Formula & Space group & Functional & Remark & Enthalpy of formation [eV/atom] & measured \\
\hline
B82-AlZr2 & P6_3/mmc & r²SCAN & - & -0.39 & - \\
NiY10Si5 & Fmm2 & r²SCAN & - & -0.66 & - \\
Y2Ni2Sn & Immm & r²SCAN & - & -0.58 & - \\
Al2In5Hf4 & P2/m & r²SCAN & - & -0.29 & - \\
Ir2Sr2Ge2B & C2/m & r²SCAN & - & -0.75 & - \\
PdMnHf2 & Fm-3m & HSE & - & -0.02 & - \\
PtZr2S2Se4 & P3m1 & HSE06+D3(BJ) & doubtful: it includes the strain energy of another functional's geometry & -1.27 & - \\
ZnPd5 & Cmmm & SevenNet-l3i5 (machine-learned potential) & - & -0.23 & - \\
ZrSr2O2S2 & I4/mmm & r²SCAN & - & -2.93 & - \\
Zr3Hf2Sc3 & Immm & r²SCAN & - & 0.07 & - \\
CrV3Se8 & P-3m1 & BEEF-vdW & doubtful: it includes the strain energy of another functional's geometry & -0.59 & - \\
KPrO2 & R-3m & r²SCAN & - & -2.79 & - \\
ordered TiSi0.5Ge0.5 & Cmmm & RPA@r²SCAN & - & -0.43 & - \\
PdPbBi & I4mm & r²SCAN & - & -0.19 & - \\
sphene (TiCaSiO5) & C2/c & BLYP & - & -3.16 & TiCaSiO5 (sphene): formation enthalpy -2603.3 kJ/mol (298 K) \\
W3V & Immm & SevenNet-0 (machine-learned potential) & - & -0.14 & - \\